Within DFT (PBEsol), Li4MgP2 (R-3m) is found to have a hole mass (harmonic mean over directions) of 0.784 m_e.
Within hybrid DFT (HSE06), SrCo(SeO4)2 (R-3) is found to have a theoretical band gap of 4.20 eV.
CoBiSe (Pmn21) was studied in PBEsol+DMFT, where its theoretical band gap equals 0.00 eV.
the (112) Pt5PbSi surface (P4/mmm) (slab: large) was studied in DFT (r2SCAN), where its adsorption energy of O by r2SCAN equals 0.14 eV.
Within r2SCAN+SOC, InMnAu2 (Fm-3m) (in the MgMnAu2 lattice) is found to have a net magnetic moment of 1.02 μB/atom.
Within r2SCAN+rVV10, Tb10B2Br15 (P-1) is found to have an elastic constant (C24) of -0.1 GPa, an elastic constant (C25) of 1.5 GPa, an elastic constant (C26) of 2.5 GPa, an elastic constant (C34) of -3.6 GPa, an elastic constant (C35) of 1.0 GPa and an elastic constant (C36) of 3.1 GPa.
Ni (001) on top of scheelite-type CaMoO4 (001) was studied in r2SCAN+rVV10 (remark: this method failed a lab check: a work of adhesion's change between two substrates), where its work of separation equals 1.29 J/m², its work of adhesion (at most twice the metal's surface energy) equals 1.29 J/m² and its contact angle equals 124 degrees.
Within DFT (r2SCAN), YAg3Ti4O12 (Im-3) is found to have a mean on site force constant (Ag) of 152 N/m, a mean on site force constant (Y) of 90 N/m, a mean on site force constant (Ti) of 211 N/m and a mean on site force constant (O) of 164 N/m.
Sn2BiSb2 (R-3m) was studied in r2SCAN+rVV10, where its electrons per atom (filled shells, Bi 6p) equals 2.9, its band centre from the Fermi level (filled shells, Bi 6p) equals -3.15 eV, its electrons per atom (filled shells, Sb 5s) equals 1.7, its band centre from the Fermi level (filled shells, Sb 5s) equals -9.22 eV, its electrons per atom (filled shells, Sb 5p) equals 3.3 and its band centre from the Fermi level (filled shells, Sb 5p) equals -2.95 eV.
tetragonal Ir3Si (001) on top of monoclinic YTaO4 (001) was studied in r2SCAN+rVV10, where its shortest distance across equals 2.06 Å and its interface dipole equals 0.170 eV.
ScPd6Sb2 (C2/m) was studied in DFT (r2SCAN), where its mean Bader basin volume (Sc) equals 10.2 Å³, its mean Bader basin volume (Pd) equals 17.2 Å³ and its mean Bader basin volume (Sb) equals 19.0 Å³.
Within DFT (r2SCAN), Cu3Ag3Zn2 (Pm) is found to have a colour CIELAB (L*) of 93, a colour CIELAB (a*) of -2, a colour CIELAB (b*) of 16 and a colour CIELAB (C*) of 16.
Within DFT (r2SCAN), Sr2Fe3O3S2 (Pbam) is found to have a mean phonon frequency (Sr) of 131 cm-1, a mean phonon frequency (Fe) of 170 cm-1, a mean phonon frequency (O) of 365 cm-1 and a mean phonon frequency (S) of 215 cm-1.
Within r2SCAN+D3(BJ), CCl3F3Ge (C2/m) (under uniaxial strain of +3% in the [100] direction) is found to have an energy relative to the unstrained cell of 0.685 meV/atom and a uniaxial stress, positive in tension of 0.315 GPa.
Within DFT (r2SCAN), the (001) surface of Zr4PtSi4 (C2/m) is found to have a work function of 4.65 eV.
Interstitial Ba in Ba2Sn (Pnma) (in the growth that favours it most) was studied in r2SCAN with HSE06 band edges, where its formation energy with Fermi level at valence band top (charge +2) equals 0.88 eV, its formation energy with Fermi level at valence band top (charge +1) equals 1.23 eV and its formation energy with Fermi level at valence band top (charge 0) equals 1.59 eV.
Within r2SCAN+rVV10 with HSE06 band edges, S_In in In2Se2S (I41md) (remark: From another starting structure this defect rearranged the whole cell, so a lower form exists, its energies are upper limits, and its levels may be wrong) is found to have a zero phonon line (electron capture at charge 0) of 1.36 eV, a relaxation energy (electron capture at charge 0) of 0.45 eV, a mean phonon energy (electron capture at charge 0) of 18 meV, a lower bound on the Huang Rhys factor (electron capture at charge 0) of 24.9, a classical barrier to nonradiative capture (electron capture at charge 0) of 0.45 eV and an emission peak if radiative (electron capture at charge 0) of 0.91 eV.
Within DFT (r2SCAN), Th2N2Se (P-3m1) is found to have a mean phonon frequency (Th) of 123 cm-1, a mean phonon frequency (N) of 433 cm-1 and a mean phonon frequency (Se) of 136 cm-1.
Within DFT (r2SCAN), V_O× in tetragonal tungsten bronze Ba3Nb5O15 (Wyckoff 2d, x = 0, y = 0.5, z = 0, oxygen-rich growth conditions) is found to have a unrelaxed formation energy of 6.72 eV and a change of net moment of 0.0 μB.
KLi4Pd3F12 (Im-3) was studied in DFT (r2SCAN), where its interband ε2 (0.5 eV) equals 0.00, its interband ε2 (0.75 eV) equals 0.94, its interband ε2 (1 eV) equals 1.6, its interband ε2 (1.25 eV) equals 0.04, its interband ε2 (1.5 eV) equals 0.00 and its interband ε2 (2 eV) equals 0.35.
Within DFT (PBEsol), Ca_i× in Ca3FeN3 (P63/m) (28-atom host supercell, chemical potentials taken from the elemental phases) is found to have a formation energy of 1.63 eV.
Within DFT (r2SCAN), crystalline MoTaN2 in contact with HfO2, interfacial oxygen 2 nm⁻² (remark: a learned potential made the glass) is found to have a work function of the parted electrode of 4.856 eV and a unrelaxed work of separation of 3.600 J/m².
the (111) In3S4 surface (Fd-3m) (outermost layer half a layer of In, subsurface In and 3 S) was studied in DFT (r2SCAN), where its surface energy equals 0.03 J/m2.
InSe2 (Cmcm) was studied in DFT (r2SCAN), where its field gradient Vzz (In) equals 0.54 ×10²¹ V/m², its field gradient's asymmetry (In) equals 0.84, its quadrupole coupling size (In) equals 10.1 MHz and its highest NQR line (In) equals 1.58 MHz.